Mg3MnFe4Mo4O16 in Cm
functional: r2SCAN+U, by a search for non-collinear orders
net moment with spins free to turn: 6.91 μB per formula unit